tetragonal Sc<sub>2</sub>RuIn<sub>2</sub> in I4/mmm / r²SCAN / N(E<sub>F</sub>) 0.43 per eV per atom
monoclinic Cs<sub>3</sub>AlGe<sub>2</sub>O<sub>7</sub> in C2/c / r²SCAN / number of electrons in occupied 5p states per Cs atom 5.9 / DOS-weighted average of E − E<sub>VBM</sub> over occupied Cs 5p states -6.61 eV / number of electrons in occupied 3p states per Al atom 0.7 / DOS-weighted average of E − E<sub>VBM</sub> over occupied Al 3p states -3.57 eV / number of electrons in occupied 4s states per Ge atom 0.6 / DOS-weighted average of E − E<sub>VBM</sub> over occupied Ge 4s states -6.91 eV
Rb2Mg3F8 in C2/m / r²SCAN / heat of formation -3.54 eV/atom
triclinic C<sub>16</sub>H<sub>10</sub>Br<sub>2</sub>F<sub>4</sub>N<sub>2</sub> in P-1 / r2SCAN+rVV10 / number of electrons in occupied 4p states per Br atom 5.3 / DOS-weighted average of E − E<sub>VBM</sub> over occupied Br 4p states -1.40 eV / number of electrons in occupied 2p states per F atom 5.1 / DOS-weighted average of E − E<sub>VBM</sub> over occupied F 2p states -6.89 eV